{"formula": "cesium silver indium chloride double perovskite", "xc": "r²SCAN+rVV10", "shear modulus μ [GPa]": 14, "Young's modulus [GPa]": 38}
{"formula": "CsSbClF3", "sg": "I-42m", "case": "holes", "xc": "HSE06 + spin-orbit coupling", "maximum PF/τ at room temperature [×10¹⁰ W/(m K² s)]": 8.1, "maximum PF/τ at 600 K [×10¹⁰ W/(m K² s)]": 9.9, "maximum PF/τ at 900 K [×10¹⁰ W/(m K² s)]": 8.9}
{"formula": "cubic Laves phase TiCo2", "case": "substitutional Pb on the Ti site, 1 in every 8 substituted", "xc": "SCAN+rVV10", "DOS near E_F (about ±0.4 eV) [states/eV per atom]": 1.310}
{"formula": "Cs2LiNiCl6", "sg": "P-3m1", "xc": "r²SCAN+U+rVV10", "Cs-site V_zz [×10²¹ V/m²]": 4.45, "EFG asymmetry (Cs)": 0.00, "magnitude of the Cs quadrupole coupling constant [MHz]": 0.369, "highest zero-field quadrupole resonance frequency of the Cs nuclei [MHz]": 0.079, "Li-site V_zz [×10²¹ V/m²]": 0.03, "Ni-site V_zz [×10²¹ V/m²]": -0.04}
{"formula": "SrPb3S4", "sg": "Cmmm", "xc": "r²SCAN+rVV10", "heat of formation [eV atom⁻¹]": -1.12}
{"formula": "Ni3Sb", "sg": "Pmmn", "xc": "Eliashberg theory (on r²SCAN's linear response, with PBEsol's spin-orbit correction)", "Sommerfeld constant from r2SCAN with any spin-orbit coupling correction included [mJ/(mol K²)]": 8.28, "anisotropic Migdal–Eliashberg critical temperature T_c (r²SCAN, SOC-corrected where applicable) [K]": 0.0, "r2SCAN electron-phonon coupling constant λ including any spin-orbit correction": 0.23, "T_c from the isotropic Eliashberg equations using r2SCAN with any SOC correction applied [K]": 0.0, "twice the first moment of the Eliashberg function α²F(ω) [meV²]": 78, "α²F-weighted log-average phonon energy from r2SCAN, including any correction for SOC [meV]": 16.3}
{"formula": "Na2LaCeSe4", "sg": "P2/m", "xc": "r²SCAN+rVV10", "electron band mass [m_0]": 7.20}
{"formula": "LaOsO5", "sg": "C2/c", "xc": "r²SCAN shifted to the HSE06 gap", "calculated absorption onset relative to the band gap [eV]": 0.19, "direct absorption edge (α = 10 μm⁻¹) [eV]": 2.14, "direct optical absorption coefficient α at λ = 589 nm [per μm]": 2.6, "ideal solar cell efficiency for a 0.5 μm thick absorber with direct absorption only [%]": 17.9}
{"formula": "LaY3Pd4O10", "sg": "Pm", "xc": "DFT (r2SCAN)", "cell volume per atom [Å^3/atom]": 12.9}
{"formula": "RbK2BAs2", "sg": "C2/c", "xc": "r²SCAN+rVV10", "occupied As 4s band centre relative to the VBM [eV]": -9.67, "arsenic 4p occupation number per atom": 4.1, "occupied As 4p band centre relative to the VBM [eV]": -1.61}
{"formula": "AuV2S4", "sg": "Imm2", "xc": "DFT (r2SCAN)", "C44 [GPa]": 8.5, "C55 [GPa]": 50.9, "C66 [GPa]": 12.4}
{"formula": "NaScS2", "sg": "R-3m", "case": "n-type conduction", "xc": "r²SCAN + spin-orbit coupling", "S at carrier concentration 1e+18 cm⁻³ and T = 300 K [μV/K]": -580, "S at carrier concentration 1e+19 cm⁻³ and T = 300 K [μV/K]": -383, "S at carrier concentration 1e+20 cm⁻³ and T = 300 K [μV/K]": -195, "S at carrier concentration 1e+21 cm⁻³ and T = 300 K [μV/K]": -61}
{"formula": "CaCu3Ga5", "sg": "Cmcm", "xc": "DFT (r2SCAN)", "Ca 3d partial density of states at the Fermi level per eV per Ca atom": 0.32, "Cu 3d partial density of states at the Fermi level per eV per Cu atom": 0.081, "Ga 4s partial density of states at the Fermi level per eV per Ga atom": 0.055, "Ga 4p partial density of states at the Fermi level per eV per Ga atom": 0.27}
{"formula": "KAsN2", "sg": "I-42d", "xc": "DFT (r2SCAN)", "calculated minimum direct energy gap [eV]": 3.26}
{"formula": "Sr5CrN5", "sg": "C2/m", "xc": "DFT (r2SCAN)", "bulk modulus B [GPa]": 49}
{"formula": "LaSe2", "sg": "I4/mmm", "xc": "r²SCAN+rVV10", "imaginary dielectric function ε_2 (interband only) at 3 eV": 3.5, "imaginary dielectric function ε_2 (interband only) at 5 eV": 9.6}
{"formula": "Li2MnV(PO4)2(OH)2", "sg": "P-1", "xc": "r²SCAN+U", "heat of formation [eV atom⁻¹]": -2.31}
{"formula": "Pt3Si2", "sg": "Cmcm", "xc": "DFT (r2SCAN)", "shear modulus μ [GPa]": 65.7, "Young's modulus [GPa]": 179, "Poisson ratio (ν)": 0.36, "D_calc [g/cc]": 14.2, "B [GPa]": 211, "elastic anisotropy index Aᵁ": 0.41}
{"formula": "CuZnP4O12", "sg": "C2/c", "xc": "hybrid DFT (HSE06)", "maximum absolute local magnetic moment on Cu (atomic-sphere integration) [μB]": 0.82}
{"formula": "Ta2Cr3Si", "sg": "P63/mmc", "xc": "DFT (r2SCAN)", "calculated energy band gap [eV]": 0.00}
{"formula": "rhombohedral double perovskite Ba2BiSbO6", "case": "substitutional F on the O site, in the growth limit that most favours this defect", "xc": "r²SCAN with HSE06 band edges", "formation energy with the Fermi level at midgap [eV]": 0.81}
{"formula": "Ba2YPt4Sn3", "sg": "P-4m2", "xc": "DFT (r2SCAN)", "Ba 5d partial density of states at the Fermi level per eV per Ba atom": 0.49, "Y 4d partial density of states at the Fermi level per eV per Y atom": 0.52, "Pt 5d partial density of states at the Fermi level per eV per Pt atom": 0.23, "Sn 5s partial density of states at the Fermi level per eV per Sn atom": 0.041, "Sn 5p partial density of states at the Fermi level per eV per Sn atom": 0.53}
{"formula": "(010) MgTi5N6 surface", "sg": "C2/m", "case": "13.4 Å thin film", "xc": "hybrid DFT (HSE06)", "work function φ [eV]": 3.15}
{"formula": "LaY2Au2Zn2Si4", "sg": "Immm", "xc": "DFT (r2SCAN)", "heat of formation [eV atom⁻¹]": -0.67}
{"formula": "Ba2CaCu2", "sg": "P4/mbm", "xc": "DFT (r2SCAN)", "real part of the dielectric constant at a wavelength of 633 nm": -6.2, "ε″(633 nm)": 8.5}
{"formula": "CuScS2", "sg": "P3m1", "xc": "DFT (r2SCAN)", "constant-volume specific heat capacity at 298 K [J/g·K]": 0.524}
{"formula": "Sc2AuGe", "sg": "P21/m", "xc": "DFT (r2SCAN)", "lightness in the CIE L*a*b* color space": 75, "a* (CIELAB colour)": 0.00, "CIE 1976 b* coordinate": 2, "C* value in CIELAB color space": 2}
{"formula": "4H-tin disulfide", "case": "native S interstitial", "xc": "r²SCAN+rVV10 with HSE06 band edges", "remark": "further charges may be stable", "zero-phonon transition energy for electron capture by the q = +1 defect [eV]": 1.17, "lattice relaxation energy for electron capture by the +1 charge state [eV]": 0.45, "mean phonon energy ħω for electron capture at q = +1 [meV]": 28, "lower bound to the Huang-Rhys S factor for electron capture at a centre in charge state +1": 16.2, "classical electron capture barrier for charge state +1 [eV]": 0.28, "emission peak energy for radiative electron capture in charge state +1 [eV]": 0.72}
{"formula": "BiScTeO6", "sg": "P-31c", "case": "(10-12) surface, ending in O over O and O", "xc": "DFT (r2SCAN)", "empty surface state depth below E_C [eV]": 0.10, "azimuthally averaged tensile surface stress [N/m]": 0.3}
{"formula": "CrMoF5", "sg": "P21/c", "xc": "r²SCAN+U", "Cr-site V_zz [×10²¹ V/m²]": -5.26, "EFG asymmetry (Cr)": 0.21, "magnitude of the Cr quadrupole coupling constant [MHz]": 19.1, "highest zero-field quadrupole resonance frequency of the Cr nuclei [MHz]": 9.60, "Mo-site V_zz [×10²¹ V/m²]": -4.71, "EFG asymmetry (Mo)": 0.35}
{"formula": "TiRh3/gallium nitride (0001)", "xc": "r²SCAN with HSE06 band edges", "remark": "this method failed its lab check", "n-type SBH [eV]": 0.99, "p-type SBH [eV]": 2.16}
{"formula": "Ba3Sr5Ti8O24", "sg": "P4/mmm", "xc": "DFT (r2SCAN)", "remark": "has imaginary modes", "high-frequency dielectric constant": 5.79, "RI": 2.41, "Δn": 0.001, "electronic zero-frequency reflectivity R(0)": 0.171, "electronic polarizability [Å³ per formula unit]": 71.8, "highest polar LO phonon frequency [1/cm]": 774}